1. AlPd2Ac (space group Pnma, orthorhombic): r2SCAN total magnetic moment 0.00 μB/formula unit
2. NiSi (space group P-62m, hexagonal): r2SCAN (remark: the magnetic order is undecided) total magnetic moment 0.1 μB/formula unit
3. Ga3KGe (space group I4mm, tetragonal): r2SCAN total magnetic moment 0.00 μB/formula unit
4. cubic Laves phase YCo2 (space group Fd-3m): PBEsol+SOC total magnetic moment 1.65 μB/formula unit
5. SrCaLa (space group P-3m1): r2SCAN total magnetic moment 0.52 μB/formula unit
6. MnMgRbCsF6 (space group Pmmm, orthorhombic): rSCAN (remark: another spin order may be lower) total magnetic moment 5.0 μB/formula unit
7. HfSb (space group P213, cubic): r2SCAN total magnetic moment 0.00 μB/formula unit
8. Cd4Ag7NaSi4Te8Se8 (space group P1, triclinic): r²SCAN+rVV10 total magnetic moment 0.00 μB/formula unit
9. Zn2CaO3 (space group Immm, orthorhombic): HSE06 total magnetic moment 0.00 μB/formula unit
10. VHfO4 (space group Pmc21, orthorhombic): PW91 (remark: another spin order may be lower) total magnetic moment 0.99 μB/formula unit
11. Co2PdFe2Mn (space group P4mm, tetragonal): HSE06 (remark: another spin order may be lower) total magnetic moment 14.35 μB/formula unit
12. MnRh2Se6 (space group C2/m, monoclinic): optPBE-vdW (remark: another spin order may be lower) total magnetic moment 1.61 μB/formula unit
13. BaCaVF7 (space group P21/c): r²SCAN+U total magnetic moment 2.0 μB/formula unit
14. Gd2SrK7B15O30 (space group R32, rhombohedral): r2SCAN total magnetic moment 14.00 μB/formula unit
15. rhombohedral ZrCoF6: r2SCAN total magnetic moment 3.00 μB/formula unit
16. Ti3C2Se (space group P63/mmc, hexagonal): r2SCAN total magnetic moment 0.00 μB/formula unit
17. SnAuTi6 (space group Pm-3, cubic): r2SCAN total magnetic moment 0.00 μB/formula unit
18. GaSrLiN2 (space group P21/c, monoclinic): HSEsol total magnetic moment 0.00 μB/formula unit
19. Mn2MgO4 (space group P4122, tetragonal): r2SCAN (remark: the magnetic order is undecided) total magnetic moment 2.00 μB/formula unit
20. ZnFeRb2F6 (space group R3m, rhombohedral): PBE+U (remark: another spin order may be lower) total magnetic moment 4.0 μB/formula unit
21. PtZnBa2O6 (space group Fm-3m, cubic): r2SCAN total magnetic moment 2.0 μB/formula unit
22. MnTa (space group Pm-3m, cubic): r2SCAN total magnetic moment 0.00 μB/formula unit
23. cubic Laves phase Mn2Zr: PBEsol total magnetic moment 1.40 μB/formula unit
24. Ga4YCa (space group P6/mmm, hexagonal): r2SCAN total magnetic moment 0.00 μB/formula unit